{"compound": "Li2PbRh2O6", "space_group": "C2/m, No. 12", "method": "r²SCAN shifted to the HSE06 gap", "calculated onset above band gap [eV]": 0.45, "onset of direct absorption at 10 per μm [eV]": 2.79, "direct absorption at 589 nm [per μm]": 0.00, "efficiency of an ideal solar cell 0.5 μm thick by direct absorption [%]": 7.3}
{"compound": "BaAg(SeO4)2", "space_group": "P-1, No. 2", "method": "r²SCAN shifted to the HSE06 gap", "calculated onset above band gap [eV]": 0.11, "onset of direct absorption at 10 per μm [eV]": 3.11, "direct absorption at 589 nm [per μm]": 0.00, "efficiency of an ideal solar cell 0.5 μm thick by direct absorption [%]": 11.3}
{"compound": "ordered CsSnI0.5Cl2.5", "space_group": "Amm2, No. 38", "method": "r²SCAN+rVV10 shifted to the HSE06 gap", "calculated onset above band gap [eV]": 0.04, "onset of direct absorption at 10 per μm [eV]": 2.36, "direct absorption at 589 nm [per μm]": 6.6, "efficiency of an ideal solar cell 0.5 μm thick by direct absorption [%]": 29.4}
{"compound": "BiPdO3", "space_group": "P21/m", "method": "r²SCAN shifted to the HSE06 gap", "calculated onset above band gap [eV]": 0.17, "onset of direct absorption at 10 per μm [eV]": 2.16, "direct absorption at 589 nm [per μm]": 7.6, "efficiency of an ideal solar cell 0.5 μm thick by direct absorption [%]": 27.5}
{"compound": "Ba3Sn2MoO9", "space_group": "C2/m, No. 12", "method": "r²SCAN+U shifted to the HSE06 gap", "calculated onset above band gap [eV]": 1.49, "onset of direct absorption at 10 per μm [eV]": 3.96, "direct absorption at 589 nm [per μm]": 0.0080, "efficiency of an ideal solar cell 0.5 μm thick by direct absorption [%]": 2.1}
{"compound": "CaAg2S2", "space_group": "P-3m1, No. 164", "method": "r²SCAN shifted to the HSE06 gap", "calculated onset above band gap [eV]": 0.07, "onset of direct absorption at 10 per μm [eV]": 3.49, "direct absorption at 589 nm [per μm]": 3.9, "efficiency of an ideal solar cell 0.5 μm thick by direct absorption [%]": 23.4}
{"compound": "Th2TiN4", "space_group": "Cmce, No. 64", "method": "r²SCAN shifted to the HSE06 gap", "calculated onset above band gap [eV]": 0.02, "onset of direct absorption at 10 per μm [eV]": 2.41, "direct absorption at 589 nm [per μm]": 4.3, "efficiency of an ideal solar cell 0.5 μm thick by direct absorption [%]": 32.6}
{"compound": "AuScTe2", "space_group": "P-421m, No. 113", "method": "r²SCAN+rVV10 shifted to the HSE06 gap", "calculated onset above band gap [eV]": 0.06, "onset of direct absorption at 10 per μm [eV]": 1.81, "direct absorption at 589 nm [per μm]": 56, "efficiency of an ideal solar cell 0.5 μm thick by direct absorption [%]": 19.6}
{"compound": "V4O7F5", "space_group": "P1, No. 1", "method": "r²SCAN+U shifted to the HSE06 gap", "calculated onset above band gap [eV]": 0.01, "onset of direct absorption at 10 per μm [eV]": 2.58, "direct absorption at 589 nm [per μm]": 0.00, "efficiency of an ideal solar cell 0.5 μm thick by direct absorption [%]": 11.1}
{"compound": "Ra2Ca2Sb2O", "space_group": "I4/mmm, No. 139", "method": "r²SCAN+rVV10 shifted to the HSE06 gap", "calculated onset above band gap [eV]": 0.02, "onset of direct absorption at 10 per μm [eV]": 2.56, "direct absorption at 589 nm [per μm]": 5.9, "efficiency of an ideal solar cell 0.5 μm thick by direct absorption [%]": 30.0}
{"compound": "Ag2TiV2S6", "space_group": "C2/m, No. 12", "method": "r²SCAN shifted to the HSE06 gap", "calculated onset above band gap [eV]": 0.09, "onset of direct absorption at 10 per μm [eV]": 0.86, "direct absorption at 589 nm [per μm]": 21, "efficiency of an ideal solar cell 0.5 μm thick by direct absorption [%]": 18.3}
{"compound": "La3GdN4", "space_group": "P1", "method": "r²SCAN shifted to the HSE06 gap", "calculated onset above band gap [eV]": 0.07, "onset of direct absorption at 10 per μm [eV]": 2.02, "direct absorption at 589 nm [per μm]": 12, "efficiency of an ideal solar cell 0.5 μm thick by direct absorption [%]": 28.0}
{"compound": "K2RaSnPo4", "space_group": "I-42m, No. 121", "method": "r²SCAN+rVV10 shifted to the HSE06 gap", "calculated onset above band gap [eV]": 0.62, "onset of direct absorption at 10 per μm [eV]": 2.04, "direct absorption at 589 nm [per μm]": 20, "efficiency of an ideal solar cell 0.5 μm thick by direct absorption [%]": 17.2}
{"compound": "RbMnPaO5", "space_group": "Cc", "method": "r²SCAN+U shifted to the HSE06 gap", "calculated onset above band gap [eV]": 0.12, "onset of direct absorption at 10 per μm [eV]": 2.42, "direct absorption at 589 nm [per μm]": 0.00, "efficiency of an ideal solar cell 0.5 μm thick by direct absorption [%]": 15.1}
{"compound": "Ac2NHTe", "space_group": "I-4m2, No. 119", "method": "r²SCAN shifted to the HSE06 gap+SOC", "calculated onset above band gap [eV]": 0.55, "onset of direct absorption at 10 per μm [eV]": 3.28, "direct absorption at 589 nm [per μm]": 1.3, "efficiency of an ideal solar cell 0.5 μm thick by direct absorption [%]": 18.5}
{"compound": "NaPdPaTe3", "space_group": "Cmcm", "method": "r²SCAN+rVV10 shifted to the HSE06 gap", "calculated onset above band gap [eV]": 0.31, "onset of direct absorption at 10 per μm [eV]": 1.67, "direct absorption at 589 nm [per μm]": 35, "efficiency of an ideal solar cell 0.5 μm thick by direct absorption [%]": 23.8}